DFT results

[r2SCAN] AlCo2Mg (P4/mmm, tetragonal): enthalpy of formation = -0.10 eV atom⁻¹
[r2SCAN] PdMgLa2O6 (P21/c, monoclinic), absolute temperature 300 K: heat-carrier mean free path (median) = 56 nm, median phonon group velocity (heat-carrying modes) = 3.0 km s⁻¹, median phonon scattering time for heat-carrying modes = 17 ps
[PBEsol] ZrCuSi (Pnma), (001) surface, 10.8 Å film: workfunction = 3.49 eV
[r2SCAN] ZnIr2Co (R3m, rhombohedral): C11 = 461 GPa, C12 = 147 GPa, C13 = 155 GPa, C33 = 449 GPa, C44 = 87.7 GPa, C14 = -25.2 GPa
[r2SCAN+rVV10] NaGaTe2 (I4/mcm): hole effective mass in the ab plane = 0.42 mₑ, hole effective mass along c = 1.1 mₑ
[r2SCAN and r2SCAN+rVV10] Li2CsCl3 (Pbcn, orthorhombic): static relative permittivity = 6.0
[r2SCAN] GaIn2Ag3 (Cmcm, orthorhombic): interband contribution to ε_2 at 0.5 eV = 60, interband contribution to ε_2 at 0.75 eV = 46, interband contribution to ε_2 at 1 eV = 41, interband contribution to ε_2 at 1.25 eV = 33, interband contribution to ε_2 at 1.5 eV = 28, interband contribution to ε_2 at 2 eV = 17
[GLLB-SC] MgBaNF (P4/nmm, tetragonal): calculated minimum direct energy gap = 4.835 eV
[r2SCAN+rVV10] Er2NCl3 (C2/m, monoclinic): average electron effective mass = 1.40 mₑ
[r2SCAN+U] beta-VTeO4 (P21/c): density = 4.95 g/cc, energy relative to competing phases = 10 meV atom⁻¹
[r2SCAN] Al6Ca10Ge9 (R-3m, rhombohedral), Al–Ca antisite pair, charge: 0: defect formation energy E_form of a closely spaced antisite pair = 1.52 eV
[HSE06] IrNa2K3O6 (C2/m, monoclinic): calculated lowest direct bandgap = 0.98 eV
[r2SCAN with HSE06 band edges] SnMgP2 (I-42d, tetragonal), tin vacancy (remark: further charges may be stable): double donor level (+2/+1) above E_v = 0.49 eV, double donor level (+2/+1) below E_c = 1.61 eV, donor level (+1/0) above E_v = 0.59 eV, donor level (+1/0) below E_c = 1.51 eV, transition level (0/-2) above E_v = 2.04 eV, transition level (0/-2) below E_c = 0.06 eV
[r2SCAN with HSE06 band edges] Mg2CaN2 (P-3m1, trigonal), native nitrogen interstitial, optimal growth conditions for forming the defect: charge-state +3 formation energy (E_F at the VB maximum) = 1.88 eV, charge-state +2 formation energy (E_F at the VB maximum) = 1.66 eV, charge-state +1 formation energy (E_F at the VB maximum) = 1.81 eV, charge-state 0 formation energy (E_F at the VB maximum) = 3.25 eV, charge-state -1 formation energy (E_F at the VB maximum) = 5.12 eV, charge-state -2 formation energy (E_F at the VB maximum) = 8.94 eV
[r2SCAN] IrCaLiH6 (F-43m, cubic), 193Ir Mössbauer effect: Ir isomer shift relative to Ir metal = 0.58 mm/s, quadrupole splitting (QS) at the Ir site = 0.00 mm/s
[r2SCAN+SOC] AuNaI6 (P-1, triclinic): calculated band gap = 0.86 eV
[r2SCAN] PbTaS2 (P63/mmc): average Bader charge of Pb = 0.38 e, average Bader charge of Ta = 1.72 e, average Bader charge of S = -1.05 e
[r2SCAN+rVV10] HfGeTe4 (Cmc21, orthorhombic): formation energy relative to the convex hull = 0.0 meV atom⁻¹, cohesion energy = 3.99 eV atom⁻¹, density = 7.11 g/cc, DFT+SOC formation energy = -0.526 eV atom⁻¹; vs experiment: density 7.35 g/cm³ (orthorhombic, 113 K, X-ray density)
[r2SCAN] WRhPt (I4mm): W-site field-gradient asymmetry parameter = 0.00, rhodium electric field gradient (V_zz) = 4.08 ×10²¹ V/m², Rh-site field-gradient asymmetry parameter = 0.00
[r2SCAN+rVV10 and r2SCAN] VAg3Te4 (P-43m, cubic): square of the largest thickness-shear coupling factor k = 5.8 %, maximum e_31,f = 0.27 C m⁻², max. energy harvesting FoM = 0.84 GPa
[HSE06] NiDy2BaO5 (Immm, orthorhombic): electronic dielectric constant = 4.13, n = 2.03, optical birefringence = 0.035, R (below E_g) = 0.116, high-frequency polarizability α_∞ = 15.0 Å³ per formula unit
[r2SCAN+rVV10] PuZn2Br8 (C2/m, monoclinic): volume per atom = 31.3 Å3/atom
[r2SCAN] BaCu4TiO17P4 (P4212, tetragonal): calculated lowest direct bandgap = 1.86 eV
[PBEsol] ZnAt2 (P42/nmc, tetragonal): average electron effective mass = 0.14 mₑ
[HSE06 + spin-orbit coupling] BiAgOS (P4/nmm, tetragonal), n-type carriers: maximum S²σ/τ at 300 K for abs(S) ≥ 100 μV/K = 2.2 ×10¹⁰ W/(m K² s), maximum S²σ/τ at 600 K for abs(S) ≥ 100 μV/K = 7.2 ×10¹⁰ W/(m K² s)
[evGW0@PBEsol] BiYNa2O4 (P2/m, monoclinic), pressure: 5 GPa: calculated minimum direct energy gap = 3.776 eV
[r2SCAN+U] Ga3FeCa4O10 (P21/c, monoclinic): average QTAIM atomic volume of Ca = 11.6 Å3, average QTAIM atomic volume of Fe = 7.4 Å3, average QTAIM atomic volume of Ga = 8.4 Å3, average QTAIM atomic volume of O = 14.1 Å3
[r2SCAN+rVV10] UBa3TlS6 (R-3c, rhombohedral): rms thermal displacement of Tl atoms parallel to c at 298 K = 0.118 Å, r.m.s. amplitude of thermal vibration of Tl transverse to the c-axis at T = 298 K = 0.165 Å, rms thermal displacement of Ba atoms parallel to c at 298 K = 0.111 Å, r.m.s. amplitude of thermal vibration of Ba transverse to the c-axis at T = 298 K = 0.106 Å, rms thermal displacement of U atoms parallel to c at 298 K = 0.087 Å, r.m.s. amplitude of thermal vibration of U transverse to the c-axis at T = 298 K = 0.081 Å
[r2SCAN] TbAu2Si2 (I4/mmm) (remark: 4f levels left out): calculated band gap with SOC = 0.00 eV
[r2SCAN] GaPd4 (Fdd2, orthorhombic): worst-axis ρ_0λ = 15.7 ×10⁻¹⁶ Ω m²
[r2SCAN] Zn7Ni5Sr (Imm2, orthorhombic): L* (CIELAB colour) = 81, a* = 1, b* coordinate in CIELAB colour space = 3, chroma (C*_ab) = 3
[r2SCAN] B1 CrN: average linear TEC at T = 100 K = 1.3 ppm/°C, average linear TEC at T = 200 K = 4.1 ppm/°C, average linear TEC at T = 300 K = 5.8 ppm/°C, average linear TEC at T = 400 K = 6.7 ppm/°C, average linear TEC at T = 500 K = 7.2 ppm/°C, average linear TEC at T = 700 K = 7.7 ppm/°C; vs experiment: CrN (Fm-3m): linear thermal expansion coefficient 9.4 10⁻⁶/K (film, arc evaporation PVD coating)